{"compound": "C18H16N4O2S", "space_group": "P1, No. 1", "method": "r2SCAN+rVV10", "mean C Bader volume [Å³]": 9.3, "mean H Bader volume [Å³]": 5.7, "mean O Bader volume [Å³]": 17.9, "mean N Bader volume [Å³]": 14.7, "mean S Bader volume [Å³]": 24.9}
{"compound": "MgMn3C", "space_group": "P4mm, No. 99", "method": "DFT-r2SCAN", "mean Mg Bader volume [Å³]": 6.1, "mean Mn Bader volume [Å³]": 16.3, "mean C Bader volume [Å³]": 11.9}